Computed values

Q: What does Boltzmann equation in r2SCAN give for aluminum bismuth phosphide (Al8BiP7) [No. 216]?
A: The ratio of the best direction's lattice thermal conductivity to the worst's at 300 K by the Boltzmann equation in r2SCAN is 1.00, the lattice thermal conductivity in its worst direction at 300 K by the Boltzmann equation in r2SCAN is 33.14 W/(m K), the mean width of the phonons, as a share of their frequency, at 300 K by the Boltzmann equation in r2SCAN is 0.34 % and the mean lattice thermal conductivity in r2SCAN at 300 K is 33.1 W/(m K).

Q: What does r2SCAN+rVV10 give for C7H15BrN2O [P21]?
A: The nearest neighbours (H–O) is 0.98 Å, the nearest neighbours (C–H) is 1.09 Å, the nearest neighbours (C–N) is 1.16 Å and the nearest neighbours (H–Br) is 2.22 Å.

Task: estimate the r2SCAN with HSE06 band edges result for the V_Al defect in calcium aluminum phosphide (Ca3AlP3) [No. 62] (in the growth that favours it most) (remark: further charges may be stable).
Answer: formation energy with Fermi level at valence band top (charge +3) 1.10 eV, formation energy with Fermi level at valence band top (charge +2) 1.50 eV, formation energy with Fermi level at valence band top (charge +1) 2.09 eV, formation energy with Fermi level at valence band top (charge 0) 2.94 eV, formation energy with Fermi level at valence band top (charge -1) 3.25 eV and formation energy with Fermi level at valence band top (charge -2) 3.83 eV

Q: What does r2SCAN give for ScCu5Ga2 intermetallic [No. 123]?
A: The nearest neighbours (Cu–Cu) is 2.52 Å, the nearest neighbours (Cu–Ga) is 2.52 Å and the nearest neighbours (Sc–Cu) is 2.67 Å.

Q: What does r2SCAN give for a (110) surface slab of nickel selenide (about 9 Å thick)?
A: The work function is 4.8 eV.

Q: What does HSE06 give for strontium europium manganese oxide (SrEuMnO4) [No. 107]?
A: The sizes of the largest moments within atomic spheres (Eu) is 6.26 μB and the sizes of the largest moments within atomic spheres (Mn) is 3.14 μB.

Task: estimate the r2SCAN result for yttrium silicide (Y2Si) [No. 189].
Answer: interband ε2 (3 eV) 11 and interband ε2 (5 eV) 7.1

Task: estimate the r2SCAN+rVV10 result for C16H12N2NiO5 [No. 2].
Answer: magnetic moment 0.0 μB per atom